MoSiC$_{2}$ [P$\bar{4}$m2]
functional: LDA
unit cell volume: 46.20 Å³
number of atoms in the cell: 4

SnAg$_{2}$Li$_{4}$ [C2/m]
functional: r²SCAN+rVV10
unit cell volume: 237.2 Å³
number of formula units Z: 2

Mn4Rh2Cu2N [I4/mmm]
functional: r²SCAN
unit cell volume: 223.9 Å³
number of atoms in the cell: 18

CdAs$_{4}$ [P2$_{1}$/c]
functional: BEEF-vdW
unit cell volume: 260.6 Å³
number of atoms in the cell: 10

MnVTa [Amm2]
functional: r²SCAN
unit cell volume: 345.6 Å³
number of atoms in the cell: 24

C$_{52}$H$_{46}$O$_{4}$ [P$\bar{1}$]
functional: PET-MAD-S 1.6+D3(BJ) (machine-learned potential)
remark: doubtful: the cell isn't fully relaxed
unit cell volume (102 atoms): 936.9 Å³

InPtMg [I4mm]
functional: SevenNet-l3i5 (machine-learned potential)
unit cell volume: 110.1 Å³
number of formula units Z: 2

Pt$_{5}$Ti$_{3}$ [P4/mmm]
functional: GGA-PBEsol
unit cell volume (Z = 1): 122.7 Å³

Al$_{3}$PAs$_{2}$ [P6$_{3}$mc]
functional: r²SCAN
unit cell volume (Z = 2): 264.6 Å³

TiLaSrO$_{4}$ [P4/nmm]
functional: r²SCAN
unit cell volume: 193.1 Å³
number of atoms in the cell: 14

Tl$_{3}$VO$_{4}$ (thallium(I) orthovanadate) [Imm2]
functional: r²SCAN
unit cell volume: 314.7 Å³
number of atoms in the cell: 16

Cs$_{2}$H$_{2}$S [C2/c]
functional: GGA-PBEsol
unit cell volume (20 atoms): 514.1 Å³

Hf$_{2}$SrRaO$_{6}$ [P4/mmm]
functional: r²SCAN
unit cell volume (Z = 2): 289.8 Å³

Al$_{2}$Ti$_{6}$N [Fm$\bar{3}$m]
functional: MACE-MPA-0 (machine-learned potential)
unit cell volume (36 atoms): 547.9 Å³

Ga$_{6}$Co$_{6}$Er [Immm]
functional: GGA-PBE
unit cell volume: 354.4 Å³
number of formula units Z: 2

Pd$_{8}$Mo [I4/mmm]
functional: EAM (force field)
unit cell volume: 271.4 Å³
number of atoms in the cell: 18
volume per atom: 15.08 Å³

CdHgMg$_{2}$Se$_{4}$ [I$\bar{4}$2m]
functional: r²SCAN+rVV10
unit cell volume: 436.3 Å³
number of formula units Z: 2

Co3N [P6322]
functional: SevenNet-0 (machine-learned potential)
unit cell volume: 78.01 Å³
number of atoms in the cell: 8

PtPdTi$_{10}$ [C2/m]
functional: HSE
unit cell volume: 393.3 Å³
number of formula units Z: 2

InAl$_{3}$N$_{2}$PAs [Cm]
functional: HSE
unit cell volume: 265.0 Å³
number of formula units Z: 2

C$_{7}$HClKNO$_{4}$ [P2$_{1}$/c]
functional: r²SCAN+rVV10
unit cell volume (Z = 4): 786.0 Å³
volume per atom: 13.10 Å³

La4HF3Cl8 [Imm2]
functional: r²SCAN+D3(BJ)
unit cell volume (32 atoms): 761.7 Å³
volume per atom: 23.80 Å³

Hg$_{2}$CdZnSeS$_{2}$Te [Pm]
functional: Stillinger-Weber (force field)
unit cell volume: 210.6 Å³
number of formula units Z: 1

CrMo$_{3}$N$_{4}$ [P$\bar{6}$m2]
functional: r²SCAN
remark: doubtful
unit cell volume: 75.97 Å³
number of atoms in the cell: 8